| Crystal | Space group | Theory | Result |
|---|---|---|---|
| TiTa2V2B6 | Cmmm | r2SCAN | average atomic basin volume of titanium from Bader analysis 8.2 Å^3; average atomic basin volume of tantalum from Bader analysis 12.7 Å^3; average atomic basin volume of vanadium from Bader analysis 9.3 Å^3; average atomic basin volume of boron from Bader analysis 9.1 Å^3 |
| strontium silver aluminum silicide (SrAgAl2Si) | Imm2, no. 44 | r2SCAN | average atomic basin volume of strontium from Bader analysis 18.8 Å^3; average atomic basin volume of silver from Bader analysis 24.8 Å^3; average atomic basin volume of aluminum from Bader analysis 15.4 Å^3; average atomic basin volume of silicon from Bader analysis 29.7 Å^3 |
| C8H7IO | Cc, no. 9 | r2SCAN+rVV10 | average atomic basin volume of carbon from Bader analysis 10.2 Å^3; average atomic basin volume of hydrogen from Bader analysis 6.3 Å^3; average atomic basin volume of oxygen from Bader analysis 18.5 Å^3; average atomic basin volume of iodine from Bader analysis 45.5 Å^3 |
| nickel vanadium sulfide (NiV3S6) | P-1, no. 2 | r2SCAN | average atomic basin volume of nickel from Bader analysis 10.1 Å^3; average atomic basin volume of vanadium from Bader analysis 9.1 Å^3; average atomic basin volume of sulfur from Bader analysis 21.6 Å^3 |
| Ba2La4Bi3N2 | I4/mmm | r2SCAN+rVV10 | average atomic basin volume of barium from Bader analysis 30.7 Å^3; average atomic basin volume of lanthanum from Bader analysis 23.6 Å^3; average atomic basin volume of bismuth from Bader analysis 51.9 Å^3; average atomic basin volume of nitrogen from Bader analysis 19.2 Å^3 |
| NaNpMo2O8 | I-4 | r2SCAN+U | average atomic basin volume of sodium from Bader analysis 8.4 Å^3; average atomic basin volume of neptunium from Bader analysis 17.8 Å^3; average atomic basin volume of molybdenum from Bader analysis 9.8 Å^3; average atomic basin volume of oxygen from Bader analysis 14.4 Å^3 |
| C11H10CuN4O5 | P-1, no. 2 | r2SCAN+rVV10 | average atomic basin volume of copper from Bader analysis 10.6 Å^3; average atomic basin volume of carbon from Bader analysis 8.3 Å^3; average atomic basin volume of oxygen from Bader analysis 16.4 Å^3; average atomic basin volume of nitrogen from Bader analysis 14.0 Å^3; average atomic basin volume of hydrogen from Bader analysis 4.3 Å^3 |
| Cs3Ag2PbCl9 | P-3m1 | r2SCAN+rVV10 | average atomic basin volume of cesium from Bader analysis 37.1 Å^3; average atomic basin volume of silver from Bader analysis 16.4 Å^3; average atomic basin volume of lead from Bader analysis 19.8 Å^3; average atomic basin volume of chlorine from Bader analysis 29.8 Å^3 |
| molybdenum platinum germanide (MoPt2Ge3) | Pmc2_1, no. 26 | r2SCAN | average atomic basin volume of molybdenum from Bader analysis 14.9 Å^3; average atomic basin volume of platinum from Bader analysis 19.0 Å^3; average atomic basin volume of germanium from Bader analysis 14.2 Å^3 |
| AgAuGa | P-6m2 | r2SCAN | average atomic basin volume of silver from Bader analysis 16.7 Å^3; average atomic basin volume of gold from Bader analysis 20.3 Å^3; average atomic basin volume of gallium from Bader analysis 14.6 Å^3 |
| francium thallium ytterbium fluoride (Fr2TlYbF6) | Fm-3m, no. 225 | r2SCAN | average atomic basin volume of francium from Bader analysis 40.9 Å^3; average atomic basin volume of thallium from Bader analysis 27.5 Å^3; average atomic basin volume of ytterbium from Bader analysis 12.0 Å^3; average atomic basin volume of fluorine from Bader analysis 17.1 Å^3 |
| lanthanum titanium iridium germanide (La2TiIr4Ge3) | P-4m2, no. 115 | r2SCAN | average atomic basin volume of lanthanum from Bader analysis 20.3 Å^3; average atomic basin volume of titanium from Bader analysis 10.7 Å^3; average atomic basin volume of iridium from Bader analysis 22.8 Å^3; average atomic basin volume of germanium from Bader analysis 15.2 Å^3 |